Simulation summary

formula, space group, theory, high-frequency dielectric constant, ε_ion, index of refraction (n), refractive index anisotropy (Δn), below-gap reflectance, clamped-ion polarisability [Å³ per formula unit]
K2NiO2, "I4/mmm, tetragonal", r2SCAN+U and HSE06, 2.78, 3.23, 1.67, 0.179, 0.063, 8.75
AsGaInP, "R3m, rhombohedral", r2SCAN and r2SCAN+rVV10, 11.2, 2.72, 3.35, 0.032, 0.292, 17.7